| Crystal | Space group | Case | Theory | Result |
|---|---|---|---|---|
| interface of ZnS0.1875Se0.5Te0.3125 with Zn0.625Cd0.375S0.375Se0.625 on a (001) GaAs substrate | - | - | HSE06 + spin-orbit coupling | conduction-band offset (Zn0.625Cd0.375S0.375Se0.625 minus ZnS0.1875Se0.5Te0.3125) -0.450 eV; valence-band offset (ZnS0.1875Se0.5Te0.3125 minus Zn0.625Cd0.375S0.375Se0.625) 0.584 eV; computed band gap of ZnS0.1875Se0.5Te0.3125 1.955 eV; computed band gap of Zn0.625Cd0.375S0.375Se0.625 2.089 eV |
| Lu3IrO6 | R-3, No. 148 | - | MS1 | CBM effective mass 2.71 m_0 |
| F-43m ScNiSb(100) on top of I4/mmm Sr2TiO4(001) | - | - | r2SCAN+rVV10 with HSE06 band edges | valence-band offset (ScNiSb minus Sr2TiO4) 2.82 eV; conduction-band offset (ScNiSb minus Sr2TiO4) -0.359 eV |
| Ta3WIr4 (010) | Pmmm, No. 47 | outermost layer TaWIr2, subsurface Ta2Ir2 and, on the other side, outermost layer Ta2Ir2, subsurface TaWIr2 | r2SCAN meta-GGA | average surface formation energy 3.36 J m-2; isotropic part of the mean tensile surface stress 4.4 N/m |
| Ba2NiN2 | I4/mmm, No. 139 | - | r2SCAN meta-GGA | E_form -0.63 eV atom⁻¹ |
| B3 BeSe | - | Se 3d core level, reference: 2H-NbSe2, in space group 194 | r2SCAN meta-GGA | binding energy relative to the valence band maximum 53.56 eV; binding energy shift ΔE_B 0.46 eV; core-level shift in the initial-state approximation -0.69 eV; BE shift due to core-hole screening 1.15 eV |
| I4/mmm Sr4As2O(101) with a R3c LiNbO3(11-20) overlayer | - | - | r2SCAN+rVV10 | separation work 1.17 J m-2; shortest interatomic distance across the interface 2.40 angstrom; interface dipole potential step ΔV 1.68 eV |
| Sc2Ru5SiB2 | P4/mbm, No. 127 | - | r2SCAN meta-GGA | plasma frequency 3.73 eV; root-mean-square Fermi velocity 2.92 ×10⁵ m/s; ρ·λ 12.0 ×10⁻¹⁶ Ω m²; ħω_p,min 2.74 eV; ω_p,max 5.18 eV; resistivity–mean free path product along the best axis 7.15 ×10⁻¹⁶ Ω m² |
| K6ZnCdH10 | I-42m | +2% biaxial strain in the (001) plane | DFT (PBEsol) | volume 18.0 Å^3/atom |
| Y5PTe4 | I4/mmm | - | r2SCAN+rVV10 | N(E_F) with SOC 0.41 per eV per atom |
| Sr3RuO6 | P1, No. 1 | - | r2SCAN meta-GGA | avg. Bader vol. (Sr) 16.1 Å³; avg. Bader vol. (Ru) 9.3 Å³; avg. Bader vol. (O) 13.7 Å³ |
| Ag3(SeO4)F | P-43m | electrons | HSE06 + spin-orbit coupling | Seebeck coefficient S at T = 900 K and doping concentration 1e+18 cm⁻³ -508 μV K⁻¹; Seebeck coefficient S at T = 900 K and doping concentration 1e+19 cm⁻³ -312 μV K⁻¹; Seebeck coefficient S at T = 900 K and doping concentration 1e+20 cm⁻³ -135 μV K⁻¹ |